r2SCAN gives La4RhInGe4 (C2/m, #12) a hydrostatic bulk modulus of 67.8 GPa.
r2SCAN predicts that TlCaP3O9 (P-6c2, #188) has a hydrostatic bulk modulus of 51.6 GPa.
r2SCAN+rVV10 predicts that SrNi(CN)4·5H2O (C2/m, #12) has a hydrostatic bulk modulus of 19.5 GPa.
r2SCAN gives V3AlC (Pnma, #62) a hydrostatic bulk modulus of 170 GPa.
r2SCAN predicts that La3AgAu (Cmcm, #63) has a hydrostatic bulk modulus of 45.1 GPa.
r2SCAN gives Cr2GeS4 (Fd-3m, #227) a hydrostatic bulk modulus of 55.6 GPa.
r2SCAN predicts that MgZn2-type SmRu2 has a hydrostatic bulk modulus of 156 GPa.
r2SCAN predicts that Ba2(CO3)F2 (Pbcn, #60) has a hydrostatic bulk modulus of 57.1 GPa.
r2SCAN+rVV10 predicts that Cs3Na2SnP3 (Cmce, #64) has a hydrostatic bulk modulus of 23.1 GPa.
r2SCAN gives La8Co3 (R-3) a hydrostatic bulk modulus of 23.3 GPa.
r2SCAN gives Ca4Ni2RuC5 (C2/m, #12) a hydrostatic bulk modulus of 85.8 GPa.
r2SCAN gives Chevrel-phase YbMo6S8 a hydrostatic bulk modulus of 75.1 GPa.
r2SCAN gives WN2 (tungsten dinitride) (Fd-3m, #227) a hydrostatic bulk modulus of 131 GPa.